| formula | symmetry | case | method | remark | result |
|---|---|---|---|---|---|
| CaY4Sb5 | Immm | - | r²SCAN+rVV10 | - | mean interband ε2 from 800 to 2500 nm 14 |
| Ba0.492Sr0.508O | Fm-3m | random alloy | DFT (r2SCAN) | - | mean nearest neighbour distances (Ba–O) 2.73 Å; mean nearest neighbour distances (Sr–O) 2.63 Å |
| trirutile VTa<sub>2</sub>O<sub>6</sub> | - | Ta 4f7/2 XPS peak | r²SCAN+U | - | binding energy from the valence band top 25.92 eV |
| orthorhombic cesium lead bromide | - | p-type carriers | HSE06+SOC | - | Seebeck coefficient at 600 K (doping 1e+18 per cm³) 732 μV/K; Seebeck coefficient at 600 K (doping 1e+19 per cm³) 534 μV/K; Seebeck coefficient at 600 K (doping 1e+20 per cm³) 337 μV/K; Seebeck coefficient at 600 K (doping 1e+21 per cm³) 149 μV/K |
| AlRu<sub>2</sub>LaC | Cmcm | - | DFT (r2SCAN) | - | mean Bader charge (La) 1.63 e; mean Bader charge (Ru) -1.07 e; mean Bader charge (Al) 1.54 e; mean Bader charge (C) -1.04 e |
| GaCdSbTe | R3m | Ag interstitial defect (Ag<sub>i</sub>) | the study of a defect (r²SCAN+rVV10, against HSE06's band edges) | - | defect's formation energy in mid-gap, under the growth that favours it 0.93 eV; interstitial's formation energy in mid-gap, from its element 0.93 eV |
| Pm-3m BaZrO3(100) on R-3m CuCrO2(1-102) | - | - | r²SCAN+rVV10 with HSE06 band edges | - | valence offset (film less substrate) -1.83 eV; conduction offset (film less substrate) -0.411 eV |
| C<sub>15</sub>H<sub>13</sub>Cl<sub>2</sub>NO<sub>2</sub> | P-1 | - | r²SCAN+rVV10 | - | energy above hull 249 meV/atom; cohesive energy 4.99 eV/atom; density 1.57 g/cm³ |
| Al<sub>3</sub>GaO<sub>6</sub> | R-3 | O self-interstitial (O<sub>i</sub>), in the growth that favours it most | r²SCAN with HSE06 band edges | further charges may be stable | formation energy with Fermi level in mid gap 4.92 eV |
| CaLa2Bi2 | P4/mbm | - | r²SCAN+rVV10 | - | mean Bader charge (La) 1.29 e; mean Bader charge (Bi) -1.72 e |
| SrCaBr4 | Cmmm | - | PET-MAD-S 1.6 (machine-learned potential) | without LO-TO splitting | highest zone-center phonon frequency 192 cm⁻¹ |
| InCuPtHf | P4<sub>2</sub>/mmc | - | DFT (r2SCAN) | - | density 13.30 g/cm³; mean distance to the nearest neighbour 2.824 Å |